Simulation summary

Task: estimate the diffusion Monte Carlo on cohesion (with LDA's fixed nodes) result for cesium strontium iodide (CsSrI3) (Cmcm).
Answer: diffusion Monte Carlo cohesive energy 3.35 eV atom⁻¹

Q: What does r2SCAN meta-GGA give for CaY2Se2S2 (P2/m)?
A: The shear elastic modulus is 33 GPa and the Young's modulus is 80 GPa.

Q: What does r²SCAN+rVV10 give for a film of Pd (100) on TmNiSb (100) (remark: this method failed a lab check: work of separation)?
A: The W_sep is 3.46 J m⁻².

Q: What does r2SCAN meta-GGA give for LiBaGaN2 (C2/m)?
A: The splitting of the top two valence bands is 0.00 eV.

Q: What does r²SCAN+rVV10 give for Sn2SeS3 (Pmn21)?
A: The elastic stiffness constant C44 is 8.9 GPa, the elastic stiffness constant C55 is 8.8 GPa and the elastic stiffness constant C66 is 46.7 GPa.

Task: estimate the r2SCAN meta-GGA result for Au3ORb6 (R-3).
Answer: D(EF) with spin-orbit interaction 0.38 per eV per atom

Q: What does r²SCAN+rVV10 shifted to the HSE06 gap give for C10H17NO3 (P2_1)?
A: The refractive index n (λ → ∞) is 1.59, the high-frequency dielectric constant ε∞ is 2.54, the refractive index at 589 nm is 1.61, the Δn(λ → ∞) is 0.082, the optical birefringence at 589 nm is 0.087 and the Abbe number is 66.

Task: estimate the r2SCAN meta-GGA result for Sc4Bi2N (I4/mmm).
Answer: DOS at the Fermi level 0.63 per eV per atom